Simulation summary

Li3FeO4 (No. 65)
functional: r²SCAN+U
unit-cell volume: 129.3 Å³
number of formula units Z: 2
volume per atom: 8.080 Å³

SnGeSiO6 (No. 149)
functional: DFT-r2SCAN
unit-cell volume: 86.36 Å³
number of formula units Z: 1

PbZrSe3 (No. 62)
functional: DFT-r2SCAN
unit-cell volume: 561.0 Å³
number of atoms in the cell: 20
volume per atom: 28.05 Å³

Ti11O18 (No. 1)
functional: r²SCAN+rVV10
unit-cell volume (29 atoms): 303.0 Å³
volume per atom: 10.45 Å³

Hf4Be2GeSiTe2 (Pmm2)
functional: r²SCAN+rVV10
unit-cell volume (10 atoms): 189.6 Å³

Li2SrSiS4 (No. 121)
functional: r²SCAN+rVV10
unit-cell volume: 322.9 Å³
number of atoms in the cell: 16

titanium trisulphide (No. 11)
functional: HSE06+D3
unit-cell volume: 147.6 Å³
number of atoms in the cell: 8

Cu2CdSiTe3Se (No. 8)
functional: DFT-r2SCAN
unit-cell volume (Z = 2): 424.5 Å³

YScNb2Si2 (No. 46)
functional: DFT-PBEsol
unit-cell volume (Z = 8): 917.0 Å³

MgBeTe2 (No. 26)
functional: r²SCAN+rVV10
unit-cell volume: 220.8 Å³
number of formula units Z: 2
volume per atom: 27.60 Å³

Co6ZrSiGe5 (No. 183)
functional: MACE-MPA-0 (machine-learned potential)
unit-cell volume (13 atoms): 170.8 Å³
volume per atom: 13.14 Å³

Sr3Hf4N7 (No. 11)
functional: DFT-r2SCAN
unit-cell volume: 390.6 Å³
number of formula units Z: 2